Calculated properties

Within DFT-r2SCAN, the Ag/Ni metal–metal heterointerface is found to have an interfacial energy γ of 0.828 J/m^2 and a work of separation W_sep of 2.21 J/m^2. the LaPt5/GaAs (100) contact was studied in DFT-r2SCAN, where its interface energy E_int equals 0.42 J/m^2. ZrZn2 on 3C-SiC(001) was studied in DFT-r2SCAN, where its interface energy E_int equals 1.62 J/m^2. the YGa6/β-Ga2O3 (001) contact was studied in DFT-r2SCAN, where its interface energy E_int equals -0.73 J/m^2. the Bi/AlGaSb2 (001) contact was studied in DFT-r2SCAN, where its interface energy E_int equals 0.49 J/m^2. the ErGa2/4H-SiC (0001) contact was studied in DFT-r2SCAN, where its interface energy E_int equals 1.64 J/m^2. Within DFT-r2SCAN, the CoSi/GaAs (100) contact is found to have an interface energy E_int of 1.89 J/m^2. the CoSi2/GaAs (110) contact was studied in DFT-r2SCAN, where its interface energy E_int equals 1.46 J/m^2. NiBi2 on Si(110) was studied in DFT-r2SCAN, where its interface energy E_int equals -0.12 J/m^2. the TaGe2/ZnS (001) contact was studied in DFT-r2SCAN, where its interface energy E_int equals 1.10 J/m^2. the Rh2Si/Si (111) contact, with H segregation was studied in DFT-r2SCAN, where its interface energy E_int equals 0.26 J/m^2. Within DFT-r2SCAN, the Y/GaP (110) contact is found to have an interface energy E_int of -3.47 J/m^2.